First-principles data

formula	space group	system	functional	result
SrZn13	Fm-3c	-	DFT-r2SCAN	field gradient Vzz (Sr) 0.00 ×10²¹ V/m²
Cs2CdF5	P4/mmm	-	DFT-r2SCAN	field gradient Vzz (Cs) 8.00 ×10²¹ V/m²; field gradient's asymmetry (Cs) 0.17; quadrupole coupling size (Cs) 0.663 MHz; highest NQR line (Cs) 0.142 MHz; field gradient Vzz (Cd) -5.15 ×10²¹ V/m²; field gradient's asymmetry (Cd) 0.00
NbPt2	Fd-3m	-	DFT-PBEsol	density of states within about 0.2 eV of the Fermi level 1.095 states/eV per atom; shear modulus (Hill average) 130.0 GPa; Young's modulus (Hill average) 335.9 GPa; elastic constant C12 207.6 GPa; elastic constant C44 164.3 GPa; transverse speed of sound in a polycrystal 2.808 km/s
K2Mg3GeAs4	C222	-	r2SCAN+rVV10	band centre from the valence band top (filled shells, As 4s) -9.98 eV; electrons per atom (filled shells, As 4p) 4.4; band centre from the valence band top (filled shells, As 4p) -1.91 eV
Ge2ON2	Cmc21	-	DFT-r2SCAN	highest polar longitudinal frequency 961 cm-1
Lu2Hf2O7	C2/m	same cell size and shape as La2Hf2O7	DFT-HSE06	lowest optical phonon at the zone centre (negative if imaginary) 74.23 cm⁻¹
Mn4Zn3Ga	Im-3m	-	DFT-r2SCAN	density 7.03 g/cm³; energy above competing phases 16 meV/atom; cohesive energy 2.65 eV/atom; states at Fermi level 0.53 per eV per atom
Sc2Mg3Zn3	Pm	-	DFT-r2SCAN	resistivity times mean free path along worst axis 29.4 ×10⁻¹⁶ Ω m²
Sr2MgAu3Zn4	P-4m2	-	DFT-r2SCAN	bulk modulus 64 GPa
AgCuIn2Se4	I-42m	-	PET-OMat-S (machine-learned potential)	elastic constant C44 23.77 GPa; Poisson's ratio (Hill average) 0.348; longitudinal speed of sound in a polycrystal 3.594 km/s; transverse speed of sound in a polycrystal 1.737 km/s; elastic Debye temperature 193.6 K
Ta4BP	P4/mcc	-	DFT-r2SCAN	bulk modulus 248 GPa
RhNb4S8	P63/mmc	-	DFT-r2SCAN	nearest neighbours (Rh–S) 2.42 Å; nearest neighbours (Nb–S) 2.45 Å